r2SCAN+rVV10 run on C₁₇H₁₄O₄ in P-1 finished: electron band mass = 2.60 mₑ